DFT results

SnHgK₂Se₄ (I4̄2m) by DFT (r2SCAN) => formation energy -0.9 eV atom⁻¹
ScPt2Ni (P4/mmm) by hybrid DFT (HSE06) => vt (polycrystal) 2.631 km/s, elastic-constant Debye temperature TD 355.2 K
Nb2Ta (C2/m) by DFT-PBEsol (remark: doubtful: it relaxed to a cell whose proportions differ from the given one's by over 8%) => softest optical mode frequency at q = 0 (negative if unstable) 152.7 cm^-1
Li2GdYF8 (I-4) by DFT (r2SCAN) => saturation magnetic polarisation Js 0.56 T